{"formula": "As in place of Si at the interface of TiC(111) on 4H-SiC(000-1)", "case": "3.05×10¹⁴ per cm²", "xc": "r²SCAN", "remark": "a nearly equal site gives another shift; the Fermi level reaches a band edge; an idealized interface; this method failed its lab check on Si and Ge", "ΔSBH for electrons (doped − undoped) [eV]": -0.72}
{"formula": "gallium replacing germanium at the interface between NiGe(101) and Ge(111)", "case": "0.9×10¹⁴ cm⁻²", "xc": "r²SCAN", "remark": "the Fermi level reaches a band edge; an idealized interface; this method failed its lab check", "ΔSBH for electrons (doped − undoped) [eV]": 0.05}
{"formula": "interfacial Sb occupying the N site at the Pd(001)/GaN(0001) contact", "case": "1.42×10¹⁴ cm⁻²", "xc": "HSE06", "remark": "a coarse k-mesh; a lone dopant may differ; an idealized interface; the same calculation in r2SCAN failed its lab check on Si and Ge", "ΔSBH for electrons (doped − undoped) [eV]": -0.38}